r2SCAN meta-GGA run on monoclinic HgCdSeS (Cc) finished: volume of the unit cell = 438.1 Å³, number of formula units Z = 4
mBEEF run on orthorhombic tungsten phosphide finished: volume of the unit cell = 112.9 Å³, number of atoms in the cell = 8
r2SCAN meta-GGA run on tetragonal ZrGa3 (I4/mmm) finished: volume of the unit cell = 409.4 Å³, number of atoms in the cell = 24, volume per atom = 17.06 Å³
DFT (PBEsol) run on orthorhombic Hf2Ti4SiGeO16 (I222) finished: volume of the unit cell = 551.3 Å³, number of formula units Z = 2